{"formula": "4Hc-tantalum diselenide", "sg": "P6_3mc", "xc": "r2SCAN+rVV10", "unit cell volume (12 atoms) [Å³]": 267.7, "volume per atom [Å³]": 22.31}
{"formula": "MgCdO2", "sg": "R-3m", "xc": "hybrid DFT (HSE06)", "volume of the unit cell (hexagonal axes) [Å³]": 133.9, "number of formula units Z": 3}
{"formula": "SrEuCa12", "sg": "R-3", "xc": "MACE-MPA-0 (machine-learned potential)", "cell volume (hexagonal axes, 42 atoms) [Å³]": 1800, "volume per atom [Å³]": 42.85}
{"formula": "SrCoAl2", "sg": "P2_1/m", "xc": "PET-OMat-S (machine-learned potential)", "conventional cell volume [Å³]": 168.7, "number of formula units Z": 2, "volume per atom [Å³]": 21.09}
{"formula": "SrCaPb4Sn2Te8", "sg": "I4/mmm", "xc": "DFT (r2SCAN)", "unit cell volume [Å³]": 1104, "number of formula units Z": 2}
{"formula": "SrBi2S4", "sg": "R-3m", "xc": "MACE-MPA-0+D3(BJ) (machine-learned potential)", "cell volume V (hexagonal axes, Z = 3) [Å³]": 551.7}
{"formula": "Ca7FePt24O48", "sg": "Cmmm", "xc": "DFT (r2SCAN)", "cell volume [Å³]": 1888, "number of formula units Z": 2}
{"formula": "Cd5STe4", "sg": "Cm", "xc": "DFT-PBE", "remark": "doubtful: it relaxed to a cell whose proportions differ from the given one's by over 8%", "cell volume V [Å³]": 675.2, "number of formula units Z": 2}